Calculated properties

PBEsol predicts that ordered Ba0.5Sr0.5ZnSi0.5Ge0.5 (P3m1) has a cell volume of 148.9 Å³ and a number of atoms in the cell of 6.

r2SCAN predicts that KFeO3 (R-3) has a unit cell volume (hexagonal axes) of 390.6 Å³ and a number of atoms in the cell of 30.

r2SCAN+SOC gives ZrAuGa (P-6m2) a volume of the conventional unit cell (6 atoms) of 110.6 Å³ and a volume per atom of 18.44 Å³.

LDA predicts that ordered CaS0.5Te0.5 (R-3m) has a unit cell volume (hexagonal axes, 12 atoms) of 305.6 Å³.